LaZnAsN (space group R3m) | DFT-PBEsol | unit cell volume (hexagonal axes, Z = 3) 241.0 Å³
ordered In1.25Ga0.75NAs (space group R3m) | PET-MAD-S 1.6 (machine-learned potential) | unit cell volume (hexagonal axes, 48 atoms) 939.9 Å³
zincblende cadmium sulphide | PET-OMat-S (machine-learned potential) | unit cell volume (8 atoms) 209.2 Å³
Li2TiH6 (space group P-62m) | DFT-r2SCAN | unit cell volume 61.92 Å³ | number of atoms in the cell 9
MnP-type platinum silicide | HSE06+D3 | unit cell volume 114.8 Å³ | number of atoms in the cell 8
NbMoMn3P5 (space group P2_1/m) | r²SCAN+rVV10 | unit cell volume 578.8 Å³ | number of atoms in the cell 40
Mg4CaO5 (space group Immm) | PBE+D3 | unit cell volume (Z = 2) 206.1 Å³
Mg8Hg23BeS32 (space group P-42m) | HSEsol | unit cell volume 1530 Å³ | number of formula units Z 1
Hf2ZrScAl6 (space group C2) | PET-OMat-S (machine-learned potential) | unit cell volume (Z = 4) 745.3 Å³
MoWC2 (space group P6_3/mmc) | DFT-r2SCAN | unit cell volume 83.50 Å³ | number of formula units Z 2 | volume per atom 10.44 Å³
CaMgW2O8 (space group P-4n2) | PBE0 | unit cell volume (Z = 2) 435.4 Å³
CaAl2Si2-type BaMg2As2 | PET-OMat-S (machine-learned potential) | unit cell volume (Z = 1) 138.2 Å³ | volume per atom 27.65 Å³
defect chalcopyrite zinc gallium selenide | r²SCAN+D4 | unit cell volume (Z = 2) 333.1 Å³
TiSnO4 (space group P2_12_12_1) | HSEsol | unit cell volume 273.5 Å³ | number of atoms in the cell 24 | volume per atom 11.40 Å³
SrCu2SiS4 (space group P-42_1m) | PET-OMat-S (machine-learned potential) | unit cell volume 340.7 Å³ | number of atoms in the cell 16
Hf2Fe7 (space group C2/m) | DFT-PBEsol | unit cell volume 233.6 Å³ | number of formula units Z 2 | volume per atom 12.98 Å³